Ga1 O1 Sc3 (No. 221) / r2SCAN / cell volume V (Z = 1): 81.55 Å³